Simulation summary

r2SCAN shifted to the HSE06 gap run on CdPt3O6 (Cmmm) finished: na(589 nm) = 3.22, b-axis refractive index at 589 nm = 3.27, refractive index nc at 589 nm = 2.57
r2SCAN with HSE06's shift run on Ge37Se24Te39 glass (remark: a learned potential made the glass) finished: refractive index (1550 nm) = 3.707